Q: What does r²SCAN+rVV10 with HSE06 band edges give for Mg on In's site in In2Te2Se (Cc) (site 4a at 0 0.09 0, in the growth that favours it most)?
A: The formation energy with Fermi level at valence band top (charge +1) is 1.94 eV, the formation energy with Fermi level at valence band top (charge 0) is 1.62 eV and the formation energy with Fermi level at valence band top (charge -1) is 1.67 eV.

Q: What does r²SCAN with HSE06 band edges give for the nitrogen self-interstitial in La₂GaN₃ (C2/c, #15) (in equilibrium with the phases into which the crystal would decompose) (remark: further charges may be stable)?
A: The formation energy with Fermi level at valence band top (charge +3) is -0.05 eV, the formation energy with Fermi level at valence band top (charge +2) is 0.92 eV, the formation energy with Fermi level at valence band top (charge +1) is 1.88 eV, the formation energy with Fermi level at valence band top (charge 0) is 2.95 eV, the formation energy with Fermi level at valence band top (charge -1) is 4.00 eV and the formation energy with Fermi level at valence band top (charge -2) is 6.96 eV.

Task: estimate the r²SCAN with HSE06 band edges result for the hydrogen interstitial in Sm₂Ti₂O₅S₂ (I4/mmm, #139) (in the growth that favours it most) (remark: further charges may be stable).
Answer: formation energy with Fermi level at valence band top (charge -1) 3.75 eV

Task: estimate the r²SCAN+rVV10 with HSE06 band edges result for the hydrogen interstitial in Ba₃SnTeS₄ (Cmcm, #63) (in the growth that favours it most).
Answer: formation energy with Fermi level at valence band top (charge +1) 0.22 eV and formation energy with Fermi level at valence band top (charge -1) 3.30 eV

Task: estimate the r²SCAN+rVV10 with HSE06 band edges result for a phosphorus monovacancy in Nb₂PS₁₀ (P2₁2₁2, #18) (in the growth that favours it most) (remark: further charges may be stable).
Answer: formation energy with Fermi level at valence band top (charge 0) 1.76 eV and formation energy with Fermi level at valence band top (charge -1) 2.88 eV

Q: What does r²SCAN with HSE06 band edges give for Cl on O's site in TlVO(SO4)2 (P212121) (site 4a at 0.21 0.23 0.62, in the growth that favours it most) (remark: further charges may be stable)?
A: The formation energy with Fermi level at valence band top (charge 0) is 1.54 eV and the formation energy with Fermi level at valence band top (charge -1) is 4.87 eV.

Q: What does r²SCAN+rVV10 with HSE06 band edges give for nitrogen replacing selenium in TlCuThSe₃ (Cmcm, #63) (site 8f at 0 0.37 0.57, in the growth that favours it most) (remark: further charges may be stable)?
A: The formation energy with Fermi level at valence band top (charge 0) is 2.05 eV and the formation energy with Fermi level at valence band top (charge -1) is 2.47 eV.

Q: What does r²SCAN with HSE06 band edges give for strontium replacing silver in YAgSe₂ (P2₁2₁2₁, #19) (in the growth that favours it most)?
A: The formation energy with Fermi level at valence band top (charge +1) is 0.45 eV and the formation energy with Fermi level at valence band top (charge 0) is 2.46 eV.

Task: estimate the r²SCAN+rVV10 with HSE06 band edges result for magnesium replacing yttrium in Y₃Au₃Bi₄ (I-43d, #220) (in the growth that favours it most).
Answer: formation energy with Fermi level at valence band top (charge 0) 1.32 eV and formation energy with Fermi level at valence band top (charge -1) 1.32 eV

Q: What does r²SCAN with HSE06 band edges give for interstitial H in HfTiO4 (I41/a) (in the growth that favours it most)?
A: The formation energy with Fermi level at valence band top (charge +1) is -1.91 eV, the formation energy with Fermi level at valence band top (charge 0) is 1.97 eV and the formation energy with Fermi level at valence band top (charge -1) is 6.19 eV.

Task: estimate the r²SCAN with HSE06 band edges result for interstitial Mg in monoclinic ZrO2 (P21/c) (in the growth that favours it most) (remark: further charges may be stable).
Answer: formation energy with Fermi level at valence band top (charge +2) -5.64 eV and formation energy with Fermi level at valence band top (charge 0) 3.90 eV

Task: estimate the r²SCAN+rVV10 with HSE06 band edges result for oxygen replacing antimony in Ca₂Sb (I4/mmm, #139) (in the growth that favours it most) (remark: further charges may be stable).
Answer: formation energy with Fermi level at valence band top (charge +1) 2.53 eV and formation energy with Fermi level at valence band top (charge -1) 3.48 eV

Task: estimate the r²SCAN with HSE06 band edges result for Co on Ta's site in HoTaO4 (C2/c) (in the growth that favours it most).
Answer: formation energy with Fermi level at valence band top (charge -3) 9.96 eV and formation energy with Fermi level at valence band top (charge -4) 15.74 eV

Q: What does r²SCAN+rVV10 with HSE06 band edges give for Ho on Cd's site in CsHoCdTe3 (Cmcm) (in the growth that favours it most) (remark: further charges may be stable)?
A: The formation energy with Fermi level at valence band top (charge +1) is 0.09 eV and the formation energy with Fermi level at valence band top (charge -1) is 4.08 eV.

Task: estimate the r²SCAN with HSE06 band edges result for S on N's site in Sr5Ti2N6 (C2/c) (site 8f at 0.21 0.1 0.43, in the growth that favours it most) (remark: further charges may be stable).
Answer: formation energy with Fermi level at valence band top (charge 0) 1.85 eV and formation energy with Fermi level at valence band top (charge -1) 4.64 eV

Q: What does r²SCAN with HSE06 band edges give for N vacancy in Li8N2Te (I41md) (in the growth that favours it most)?
A: The formation energy with Fermi level at valence band top (charge +3) is -2.00 eV, the formation energy with Fermi level at valence band top (charge +2) is -1.85 eV, the formation energy with Fermi level at valence band top (charge +1) is -0.87 eV, the formation energy with Fermi level at valence band top (charge 0) is 2.04 eV, the formation energy with Fermi level at valence band top (charge -1) is 5.44 eV and the formation energy with Fermi level at valence band top (charge -2) is 9.07 eV.